Simulation summary

radium magnesium selenide (RaMg₂Se₃) in No. 71
functional: r2SCAN+rVV10 shifted to the HSE06 gap
threshold energy for direct absorption of 1 per micrometer: 3.13 eV
calculated offset of the absorption onset above the band gap: 0.48 eV
threshold energy for direct absorption of 10 per micrometer: 3.76 eV
linear absorption coefficient (direct transitions, 589 nm): 0.00 per μm
ideal PCE at 0.5 μm absorber thickness (direct transitions only): 3.4 %

C₁₇H₁₉NO₃ in No. 4
functional: r2SCAN+rVV10 shifted to the HSE06 gap
threshold energy for direct absorption of 1 per micrometer: 3.13 eV
calculated offset of the absorption onset above the band gap: 0.02 eV
threshold energy for direct absorption of 10 per micrometer: 3.13 eV
linear absorption coefficient (direct transitions, 589 nm): 0.00 per μm
ideal PCE at 0.5 μm absorber thickness (direct transitions only): 1.6 %